* TiPd3In (C2/m): r2SCAN meta-GGA interband ε2 (0.5 eV) 54, interband ε2 (0.75 eV) 55, interband ε2 (1 eV) 36, interband ε2 (1.25 eV) 33, interband ε2 (1.5 eV) 35, interband ε2 (2 eV) 25
* Sc2CrCu9 (P4/mmm): PET-OMat-S (machine-learned potential) elastic constant C44 40.24 GPa, Poisson's ratio (Hill average) 0.380, longitudinal speed of sound in a polycrystal 4.369 km/s, transverse speed of sound in a polycrystal 1.922 km/s, elastic Debye temperature 268.5 K
* Cu2Ce15O32 (I4/mmm, no. 139): r2SCAN+U energy of formation -3.54 eV per atom
* C8H10KNO6S (P-1, no. 2): r2SCAN+rVV10 electron mass within layers 3.6 m_e, electron density of states mass 6.0 m_e, effective density of conduction states at 300 K 3.7e+20 per cm³, distance to the next conduction band 0.07 eV, hole mass 27 m_e, hole mass within layers 19 m_e